DFT results

When Nb2Sn2O7 [C2/m, #12] is calculated with r2SCAN+rVV10, the r2SCAN+rVV10 work of adhesion W_ad with Ag(001) is 0.50 J/m^2, the r2SCAN+rVV10 interfacial energy with Ag(001) is 1.14 J/m^2 and the ratio of work of adhesion to work of cohesion for the interface with Ag(001) (DFT, r2SCAN+rVV10) is 0.19.